Computed values

Q: What does PBEsol give for HfRhSi (Pnma)?
A: The unit cell volume (12 atoms) is 184.8 Å³.

Q: What does r2SCAN give for MgIr2PtGe2 (Pnma)?
A: The unit cell volume is 380.4 Å³ and the number of atoms in the cell is 24.